DFT results

With r2SCAN+U, we obtain for LuVO$_3$ perovskite a bulk modulus of 204 GPa.
Calculations on Al2 Ge1 Mn1 (Cmcm) with r2SCAN yield a bulk modulus of 100 GPa.
With r2SCAN, we obtain for Nb7 Zr1 (R$\bar{3}$m) a bulk modulus of 158 GPa.
Calculations on Hf2ZrN4 (Cmcm) with r2SCAN yield a bulk modulus of 246 GPa.